Calculated properties

We ran r²SCAN on Ru9Ni (P-6m2) and found that its unit cell volume is 133.1 Å³ and its number of formula units Z is 1. We ran CHGNet 0.3.0 (machine-learned potential) on Cu2In (Cmcm) and found that its cell volume is 188.2 Å³, its number of formula units Z is 4 and its volume per atom is 15.68 Å³. We ran vdW-DF2 on CdHg2Zn2Te5 (R3m) and found that its cell volume (hexagonal axes) is 1116 Å³ and its number of formula units Z is 3. We ran MACE-MPA-0 (machine-learned potential) on Ag6SbAsO8 (P23) and found that its volume of the unit cell (16 atoms) is 250.8 Å³. We ran r²SCAN on Ba3SrAu2O4Cl2 (Cm) and found that its volume of the unit cell is 600.0 Å³ and its number of formula units Z is 2. When Hf3ZrN2 (Amm2) is calculated with r²SCAN+D3(BJ), the unit-cell volume is 184.7 Å³, the number of formula units Z is 2 and the volume per atom is 15.39 Å³. We ran N12 on AlBiO3 (C2/m) and found that its unit cell volume (20 atoms) is 239.0 Å³. When FeSi-type chromium monosilicide is calculated with r²SCAN, the volume of the conventional unit cell (8 atoms) is 98.64 Å³ and the volume per atom is 12.33 Å³.